Simulation summary

Sn3SeTe2 (P-3m1) / M08-SO / calculated smallest direct gap: 1.860 eV
CaInSeS (R3m), in the CaYSeS lattice / DFT-r2SCAN / calculated E_g: 0.00 eV
LuBiO3 (Pnma), negative charge carriers (e⁻) / HSE06+SOC / Seebeck coefficient at 600 K and a carrier concentration of 1e+18 cm⁻³: -725 μV K⁻¹ / Seebeck coefficient at 600 K and a carrier concentration of 1e+19 cm⁻³: -527 μV K⁻¹ / Seebeck coefficient at 600 K and a carrier concentration of 1e+20 cm⁻³: -331 μV K⁻¹ / Seebeck coefficient at 600 K and a carrier concentration of 1e+21 cm⁻³: -147 μV K⁻¹
chalcopyrite MgSnSb2, for T = 600 K / r²SCAN+rVV10 / lattice contribution to the thermal conductivity parallel to a: 3.3 W/m-K / κ_L along b: 3.3 W/m-K / κ_L,c: 3.4 W/m-K
Pb2MnZnO2SeS (P3m1) / DFT-r2SCAN / hole effective mass (harmonic mean over directions): 0.488 m₀ / highest spin magnetic moment among all atomic sites: 4.386 μ_B
Sr0.5Pb0.5SnO3–Ba0.5Sr0.5Hf0.75Ti0.25O3 heterointerface on a (001) Ba0.5Sr0.5Hf0.75Ti0.25O3 substrate / a dielectric-dependent hybrid+SOC / valence band lineup (first layer measured from the second layer): 0.611 eV / calculated band gap of the first layer: 3.231 eV / calculated band gap of the second layer: 4.596 eV
ordered CaSe0.8S0.2 (Immm) / r²SCAN+rVV10 / mean on-site interatomic force constant (IFC) for Ca: 83 N/m / mean on-site interatomic force constant (IFC) for Se: 91 N/m / mean on-site interatomic force constant (IFC) for S: 81 N/m
SrS2 (Immm) / DFT-r2SCAN / mean atomic volume: 26.8 Å³/atom
BiMgO2F (P4mm), for T = 300 K / r²SCAN+rVV10 / lattice heat conductivity: 7.6 W/m-K / isotopically pure lattice thermal conductivity: 7.6 W/m-K / lattice thermal conductivity at a crystallite size of 100 nm: 4.3 W/m-K / lattice thermal diffusivity (D_lat): 3.2 mm²/s / volumetric heat capacity at constant volume: 2.40 MJ/(m³ K) / heat-capacity-weighted anharmonic linewidth-to-frequency ratio in percent: 3.2
KSr2InBr6 (R3) / DFT-r2SCAN / hole effective mass (harmonic mean over directions): 5.462 m₀
MgCrV(PO4)2F2 (P-1) / r²SCAN+U / calculated minimum direct energy gap: 1.69 eV
PtSe (R-3m) / r²SCAN+rVV10 / Pt 5d partial density of states at the Fermi level per eV per Pt atom: 0.32 / Se 4p partial density of states at the Fermi level per eV per Se atom: 0.61